First-principles data

Crystal  Symmetry  Functional  Remark  Result
Fe₅CoPt₆  Immm  DFT (r2SCAN)  another spin order may be lower  magnetic moment 20.27 μB per formula unit
CoRu₂Cu  P6̄m2  DFT (PBE)  another spin order may be lower  net magnetisation 1.24 μB per formula unit
Li₂BeF₄  Fd3̄m  r2SCAN+rVV10  -  net moment per formula unit 0.00 μB
K₂Ag₂ZrTe₄  C222  hybrid DFT (HSE06)  -  net magnetic moment 0.00 μB per formula unit
ErTlS₂  R3̄m  DFT (PBEsol)  other calculations of this phase find no net moment  net magnetisation 2.89 μB per formula unit
Ba3SrIn4O10  P42/mmc  DFT (r2SCAN)  -  total magnetic moment per formula unit 0.00 μB
HfPtCo₄  F4̄3m  SCAN+rVV10  another spin order may be lower  net moment per formula unit 6.64 μB
Y₄Sb₃Te  Pmmm  DFT (PBEsol)  -  magnetic moment per formula unit 0.00 μB